Simulation summary

SrIr3Al2 [P6/mmm]; r2SCAN; bare intraband plasma frequency ħω_p 5.45 eV; minimum unscreened plasma energy over polarizations 3.52 eV; lowest plasmon energy ħω_pl 16.52 eV; plasmonic quality factor −ε1/ε2 at 633 nm 1.2; αs (opaque sample) 31 %; visible light transmission (VLT) through a 10 nm film 37 %
CaAgW2O8 [P-1]; r2SCAN; C11 196 GPa; C12 49.1 GPa; C13 95.3 GPa; C22 78.6 GPa; C23 45.2 GPa; C33 217 GPa
Ag5Sc2F12 [C2/m]; r2SCAN; band-gap shift per unit pressure 1.1 meV/GPa; calculated slope of Eg versus the natural logarithm of volume -0.06 eV; calculated hydrostatic deformation potential of the lowest direct gap (dE/d ln V) -0.19 eV; logarithmic volume derivative of the magnetic moment 0.25; hydrostatic bulk modulus 55.3 GPa
La2RhCu [P21/m]; r2SCAN; modulus of rigidity (G) 11.8 GPa; modulus of elasticity 33.2 GPa; Poisson ratio (ν) 0.41; calculated density 7.57 g/cm3; hydrostatic bulk modulus 60.2 GPa; A^U 2.0
La3Ir4Al7 [C2/m], 193Ir Mössbauer spectrum; r2SCAN; average isomer shift relative to Ir metal 1.27 mm/s
P21/m ZrS3(001) on R-3m YOF(0001); r2SCAN+rVV10 with HSE06 band edges; band offset VBM(ZrS3) − VBM(YOF) 0.88 eV; band offset CBM(ZrS3) − CBM(YOF) -3.81 eV
BaSi6N8 [Imm2]; r2SCAN; mean LO phonon frequency ωLO 63 meV
Li2(BH4)(NH2) [R-3]; r2SCAN; average on-site IFC (Li) 56 N/m; average on-site IFC (B) 513 N/m; average on-site IFC (N) 537 N/m; average on-site IFC (H) 180 N/m
BiCuInSe4 [R3m]; r2SCAN+rVV10; calculated energy gap 0.00 eV
amorphous Co57Ni27Y16; r2SCAN (remark: a learned potential made the glass); mass density (ρ) 7.75 g/cm3
PdGeTe [P213], Pd(Ge)^{×} center, 24-atom cell, from the pure elements; HSE06 (remark: doubtful: it includes the strain energy of another functional's geometry); formation energy E_f 0.87 eV
Sc8CP3Te3 [R-3m]; r2SCAN; average volume per atom 22.4 Å^3/atom
BiMgSc2O6 [R3]; r2SCAN; band-gap shift per unit pressure 1.1 meV/GPa; calculated slope of Eg versus the natural logarithm of volume -0.16 eV; calculated hydrostatic deformation potential of the lowest direct gap (dE/d ln V) -0.16 eV; logarithmic volume derivative of the magnetic moment 0.41; hydrostatic bulk modulus 149 GPa
BeFe2PaO6 [P1]; r2SCAN+U; calculated energy gap 1.28 eV
Ti3V2C5 [C2/m]; PBEsol (remark: without LO-TO splitting); maximum zone-center phonon frequency (no LO-TO splitting) 688 1/cm
V3Pd2Pt3 [Immm]; r2SCAN; calculated energy gap 0.00 eV
BaSr2Au4 [Immm]; r2SCAN; ρλ figure of merit along the worst transport axis 30.4 ×10⁻¹⁶ Ω m²
Ag2CuAlTe4 [I-4]; r2SCAN+rVV10; D(EF) with spin-orbit interaction 0.61 per eV per atom
I4/m Hf5Te4(110) on P-3m1 AgScSe2(10-14); r2SCAN+rVV10; minimum interfacial distance 2.52 Å; interfacial dipole energy -2.53 eV
Ti2O3 (titanium sesquioxide) [C2/c]; r2SCAN+U+rVV10 (remark: the magnetic order is undecided); maximum local magnetic moment 0.61 μ_B; magnetization 0.00 T; ferromagnetic stabilization energy relative to the lowest competing magnetic order -0.7 meV per magnetic atom
AuCu3-type YPt3; r2SCAN; ωp 5.0 eV; ⟨v_F²⟩^(1/2) 0.48 ×10⁶ m/s; N(EF) for both spins 0.72 per eV per atom; electron-phonon interaction constant λel-ph 0.28; transport EPC parameter 0.31; energy below which phonons contribute 50% of the transport coupling constant λtr 12 meV
BaYAg4 [F-43m]; PBEsol; E_form -0.11 eV per atom
Cu2ZnGa2Se5 [Cm]; r2SCAN+SOC (remark: doubtful: it includes the strain energy of another functional's geometry); E_form -0.61 eV per atom
Cs2ZrW3O12 [C2]; r2SCAN shifted to the HSE06 gap; long-wavelength refractive index 2.04; ε∞ 4.17; refractive index at 589 nm 2.10; optical birefringence (λ → ∞) 0.096; birefringence Δn at 589 nm 0.109; Abbe number 24